Simulation summary

formula & space group & method & volume-normalized absorption cross section of a small nanosphere in water (400–700 nm) [μm²/μm³] & volume-normalized absorption cross section of a small nanosphere in water (700–1350 nm) [μm²/μm³] \\
\hline
Tb2Ni2Sn & Immm & r2SCAN meta-GGA & 18 & 5.2 \\
alpha-NaHg & - & r2SCAN meta-GGA & 38 & 3.4 \\
orthorhombic Y$_{2}$Pt$_{3}$Si$_{2}$ & Pbam & r2SCAN meta-GGA & 12 & 3.5 \\
monoclinic La$_{6}$BiP$_{2}$S$_{3}$ & C2/m & r²SCAN+rVV10 & 11 & 20 \\
Mg2In3Bi2 & C2/m & r²SCAN+rVV10 & 7.9 & 2.8 \\
tetragonal Ag$_{2}$In & I4/mmm & r2SCAN meta-GGA & 15 & 2.5 \\
PdPtSb2 & P-3m1 & r2SCAN meta-GGA & 21 & 3.9 \\
hexagonal TmNiP & P6$_{3}$/mmc & r2SCAN meta-GGA & 21 & 7.6 \\
Sc2MgAg3 & P-3m1 & r2SCAN meta-GGA & 29 & 7.4 \\
orthorhombic La$_{5}$NiIn$_{2}$ & Pbam & r2SCAN meta-GGA & 20 & 5.8 \\
tetragonal YB$_{2}$C & P4$_{2}$/mbc & r2SCAN meta-GGA & 22 & 10 \\
hexagonal CaCu$_{2}$In$_{3}$ & P6/mmm & r2SCAN meta-GGA & 17 & 3.6 \\
orthorhombic Ba$_{3}$Pd$_{3}$Ga$_{8}$ & Immm & r2SCAN meta-GGA & 17 & 5.2 \\
monoclinic Ag$_{4}$Al$_{7}$ & Cm & r2SCAN meta-GGA & 8.3 & 1.7 \\
orthorhombic La$_{3}$Pd$_{4}$As$_{4}$ & Immm & r2SCAN meta-GGA & 14 & 6.3 \\
LaFe2Al3 & P6/mmm & r2SCAN meta-GGA & 16 & 5.8 \\
trigonal Sc$_{3}$Zn$_{2}$Ga & P$\bar{3}$m1 & r2SCAN meta-GGA & 15 & 3.8 \\
triclinic C$_{14}$H$_{16}$AuS$_{6}$ & P$\bar{1}$ & r²SCAN+rVV10 & 0.83 & 4.0 \\
cubic Ta$_{3}$Ga$_{2}$N & P4$_{1}$32 & r2SCAN meta-GGA & 12 & 4.9 \\
Ni5In3Ge2 & Cmcm & r2SCAN meta-GGA & 16 & 6.5 \\
Pd5Bi & C2/m & r2SCAN meta-GGA & 17 & 3.8 \\
cubic Ti$_{2}$RuRh & Fm$\bar{3}$m & r2SCAN meta-GGA & 7.9 & 5.6 \\
Hf3PdC & Cmcm & r2SCAN meta-GGA & 21 & 4.8 \\
RuPtGa2 & P4/mmm & r2SCAN meta-GGA & 13 & 6.2 \\
Ca2InGa & Fm-3m & r2SCAN meta-GGA & 25 & 5.6 \\
cubic ScMgNi$_{2}$ & Fm$\bar{3}$m & r2SCAN meta-GGA & 23 & 6.6 \\
monoclinic SrRhGa$_{11}$ & C2/m & r2SCAN meta-GGA & 8.3 & 2.5 \\
BaAu2GaSi & P4/nmm & r2SCAN meta-GGA & 24 & 6.4 \\
CaCuGa6 & P4/mmm & r2SCAN meta-GGA & 10 & 4.6 \\
CaAgSi & P-6m2 & r2SCAN meta-GGA & 15 & 7.4 \\
hexagonal Zr$_{3}$Cu$_{4}$Ge$_{2}$ & P$\bar{6}$2m & r2SCAN meta-GGA & 13 & 4.7 \\
tetragonal AgZn$_{4}$Ga$_{4}$ & I4/mmm & r2SCAN meta-GGA & 3.9 & 0.98 \\